Computed values

Formula & Space group & Method & Result \\
\hline
Ca$_3$TcO$_6$ & No. 148 & DFT (r2SCAN) & mean Bader atomic volume of calcium 12.0 Å^3; mean Bader atomic volume of technetium 9.0 Å^3; mean Bader atomic volume of oxygen 15.4 Å^3 \\
Ag3TaO4 & C2/c & DFT (r2SCAN) & mean Bader atomic volume of silver 18.8 Å^3; mean Bader atomic volume of tantalum 11.5 Å^3; mean Bader atomic volume of oxygen 14.0 Å^3 \\
Cs$_2$LaTa$_6$O$_3$Br$_{15}$ & No. 163 & r2SCAN+rVV10 & mean Bader atomic volume of cesium 37.1 Å^3; mean Bader atomic volume of lanthanum 21.3 Å^3; mean Bader atomic volume of tantalum 14.0 Å^3; mean Bader atomic volume of oxygen 13.3 Å^3; mean Bader atomic volume of bromine 32.1 Å^3 \\
CaNi$_2$TeO$_6$ & No. 146 & r2SCAN+U & mean Bader atomic volume of calcium 11.2 Å^3; mean Bader atomic volume of nickel 9.3 Å^3; mean Bader atomic volume of tellurium 8.8 Å^3; mean Bader atomic volume of oxygen 12.7 Å^3 \\